Computed values

* ThSi2-type BaGe2 [I4_1/amd, tetragonal]: DFT (r2SCAN) unit cell volume 338.3 Å³, number of atoms in the cell 12
* Ti3Fe3Ir3InGa2 [Imm2, orthorhombic]: DFT (PBEsol) unit cell volume 324.5 Å³, number of atoms in the cell 24